SnPtO₄ [P2/m] by r2SCAN => minimum optical phonon frequency ω_min at the Γ point (imaginary modes negative) 65.52 1/cm, mean coefficient of linear thermal expansion at T = 300 K 5.662 ppm/°C, average Grüneisen parameter at 300 K 1.363, C_p at 300 K 108.78 J/(mol K), absolute entropy at 298.15 K 104.58 J/(mol K)
Mo3Bi [Pm-3n] by PET-OMAD-S (machine-learned potential) => minimum optical phonon frequency ω_min at the Γ point (imaginary modes negative) 74.27 1/cm, mean coefficient of linear thermal expansion at T = 300 K 8.281 ppm/°C, average Grüneisen parameter at 300 K 2.265, C_p at 300 K 96.28 J/(mol K), absolute entropy at 298.15 K 135.84 J/(mol K)
pyrite-type ruthenium disulfide (RuS2) by PBEsol => minimum optical phonon frequency ω_min at the Γ point (imaginary modes negative) 178.7 1/cm, mean coefficient of linear thermal expansion at T = 300 K 5.942 ppm/°C, average Grüneisen parameter at 300 K 1.494, C_p at 300 K 62.19 J/(mol K), absolute entropy at 298.15 K 55.77 J/(mol K); vs measured: heat capacity = 62.2 J/(mol K) (pyrite type, 298 K), standard entropy = 54.4 J/(mol K) (pyrite type, 298 K)
BeCdSSe [Pmm2] by r2SCAN => minimum optical phonon frequency ω_min at the Γ point (imaginary modes negative) 84.85 1/cm, mean coefficient of linear thermal expansion at T = 300 K 7.016 ppm/°C, average Grüneisen parameter at 300 K 0.843, C_p at 300 K 87.96 J/(mol K), absolute entropy at 298.15 K 116.36 J/(mol K)